Calculated properties

## Ir2CaGe2 (I4/mmm, no. 139)
r2SCAN results
formation enthalpy: -0.74 eV per atom

## MgCdSTe (Pmm2, no. 25), -1.5% biaxial strain in the (100) plane
PBEsol results
lowest q = 0 optical phonon frequency ν_opt (minus sign if imaginary): 48.88 cm-1

## Sn2TiSc3C2 (P3m1, no. 156)
r2SCAN results
Sc 3d partial density of states at the Fermi level per eV per Sc atom: 0.64
Ti 3d partial density of states at the Fermi level per eV per Ti atom: 0.56
Sn 5s partial density of states at the Fermi level per eV per Sn atom: 0.023
Sn 5p partial density of states at the Fermi level per eV per Sn atom: 0.22
C 2p partial density of states at the Fermi level per eV per C atom: 0.028

## Na2NiCrF7 (Imma), (010) surface, ending in half a plane of NaNiF over 2 F
r2SCAN+U results
change in distance of the outermost Ni atoms from the slab midplane on relaxation: -0.50 Å
change in distance of the outermost Na atoms from the slab midplane on relaxation: -0.35 Å
change in distance of the outermost F atoms from the slab midplane on relaxation: 0.50 Å